Computed values

Formula & Symmetry & Case & Method & Result \\
\hline
Ca4DyO(BO3)3 & Cm & at 300 K & r²SCAN & lattice contribution to the thermal conductivity along a within one grain of size 100 nm 1.3 W/mK; grain-interior phonon thermal conductivity parallel to b at 100 nm grain size 1.2 W/mK \\
monoclinic Ba$_2$CoSi$_2$O$_7$ & - & T/K = 600 & r2SCAN+U & lattice contribution to the thermal conductivity along a within one grain of size 100 nm 1.7 W/mK; grain-interior phonon thermal conductivity parallel to b at 100 nm grain size 1.1 W/mK; single-grain lattice thermal conductivity κ$_l$ (c axis, 100 nm grain) 1.7 W/mK \\
InAsS4 & I-4 & at 600 K & r2SCAN+rVV10 & lattice contribution to the thermal conductivity along a within one grain of size 100 nm 0.84 W/mK; grain-interior phonon thermal conductivity parallel to b at 100 nm grain size 0.84 W/mK; single-grain lattice thermal conductivity κ$_l$ (c axis, 100 nm grain) 1.2 W/mK \\
NaOsO3 & Pnma & at 600 K & r²SCAN & lattice contribution to the thermal conductivity along a within one grain of size 100 nm 4.0 W/mK; grain-interior phonon thermal conductivity parallel to b at 100 nm grain size 3.9 W/mK; single-grain lattice thermal conductivity κ$_l$ (c axis, 100 nm grain) 4.0 W/mK \\
hexagonal SrCo$_6$O$_{11}$ & P6$_3$/mmc, #194 & T/K = 300 & r2SCAN+U & lattice contribution to the thermal conductivity along a within one grain of size 100 nm 8.8 W/mK; grain-interior phonon thermal conductivity parallel to b at 100 nm grain size 8.8 W/mK; single-grain lattice thermal conductivity κ$_l$ (c axis, 100 nm grain) 5.9 W/mK \\
huntite-type ErAl$_3$(BO$_3$)$_4$ & - & T/K = 600 & r²SCAN & lattice contribution to the thermal conductivity along a within one grain of size 100 nm 4.7 W/mK; grain-interior phonon thermal conductivity parallel to b at 100 nm grain size 4.7 W/mK; single-grain lattice thermal conductivity κ$_l$ (c axis, 100 nm grain) 4.4 W/mK \\
monoclinic Ba$_2$MnNbO$_6$ & C2/c, #15 & T/K = 300 & r2SCAN+U & lattice contribution to the thermal conductivity along a within one grain of size 100 nm 4.0 W/mK; grain-interior phonon thermal conductivity parallel to b at 100 nm grain size 3.3 W/mK; single-grain lattice thermal conductivity κ$_l$ (c axis, 100 nm grain) 3.7 W/mK \\
trigonal MoSeS & P-3m1, #164 & T/K = 600 & r2SCAN+rVV10 & lattice contribution to the thermal conductivity along a within one grain of size 100 nm 19 W/mK; grain-interior phonon thermal conductivity parallel to b at 100 nm grain size 19 W/mK; single-grain lattice thermal conductivity κ$_l$ (c axis, 100 nm grain) 0.56 W/mK \\
Mg3MnO4 & Pmmm & at 300 K & r2SCAN+U & lattice contribution to the thermal conductivity along a within one grain of size 100 nm 14 W/mK; grain-interior phonon thermal conductivity parallel to b at 100 nm grain size 8.9 W/mK; single-grain lattice thermal conductivity κ$_l$ (c axis, 100 nm grain) 8.7 W/mK \\
rhombohedral Ba$_4$Ir$_3$TaO$_{12}$ & R-3m, #166 & T/K = 600 & r²SCAN & lattice contribution to the thermal conductivity along a within one grain of size 100 nm 1.9 W/mK; grain-interior phonon thermal conductivity parallel to b at 100 nm grain size 1.9 W/mK; single-grain lattice thermal conductivity κ$_l$ (c axis, 100 nm grain) 2.6 W/mK \\
triclinic PtInF$_6$ & P-1, #2 & T/K = 300 & r²SCAN & lattice contribution to the thermal conductivity along a within one grain of size 100 nm 3.1 W/mK; grain-interior phonon thermal conductivity parallel to b at 100 nm grain size 4.4 W/mK; single-grain lattice thermal conductivity κ$_l$ (c axis, 100 nm grain) 5.6 W/mK \\
SnVO(PO4) & P-1 & at 300 K & r2SCAN+U & lattice contribution to the thermal conductivity along a within one grain of size 100 nm 2.0 W/mK; grain-interior phonon thermal conductivity parallel to b at 100 nm grain size 2.3 W/mK; single-grain lattice thermal conductivity κ$_l$ (c axis, 100 nm grain) 1.9 W/mK \\